* YAl2 (P6/mmm): HSE unit cell volume (Z = 1) 62.42 Å³
* La2(CN2)3 (R-3c): r²SCAN unit-cell volume (hexagonal axes) 1280 Å³, number of atoms in the cell 66, volume per atom 19.40 Å³
* Al2S3 (Cc): HSE06+D3 unit cell volume 411.8 Å³, number of formula units Z 4
* MgNi3H (Pm-3m): r²SCAN unit cell volume 48.65 Å³, number of atoms in the cell 5
* Pd4Cu2InSn (Cmmm): mBEEF unit-cell volume (Z = 2) 241.0 Å³, volume per atom 15.06 Å³
* Sc2ZnGa (P4/mmm): r²SCAN cell volume 73.94 Å³, number of formula units Z 1
* La2InCd (P4/mmm): r²SCAN unit cell volume (Z = 1) 123.2 Å³
* NaRuCl6 (R-3m): r2SCAN+rVV10 cell volume V (hexagonal axes) 668.2 Å³, number of atoms in the cell 24, volume per atom 27.84 Å³
* delta-VN: rev-vdW-DF2 volume of the conventional unit cell (8 atoms) 68.97 Å³
* L21 ScNi2Ga: GGA-PBEsol unit cell volume 211.8 Å³, number of formula units Z 4
* Ta2MoC3 (P-3m1): GGA-PBEsol conventional cell volume 64.15 Å³, number of atoms in the cell 6
* Ca4SeTe3 (P-4m2): MACE-MPA-0 (machine-learned potential) volume of the unit cell (8 atoms) 301.5 Å³
* AlTa3 (Immm): MACE-MPA-0 (machine-learned potential) cell volume V 139.2 Å³, number of formula units Z 2
* Cu3InO3 (P2/c): r²SCAN unit cell volume 177.5 Å³, number of formula units Z 2
* InBF4 (F-43m): r2SCAN+rVV10 conventional cell volume (Z = 4) 381.6 Å³, volume per atom 15.90 Å³
* La5YAu4Ga2 (I4mm): PET-OMat-S (machine-learned potential) unit cell volume 633.3 Å³, number of atoms in the cell 24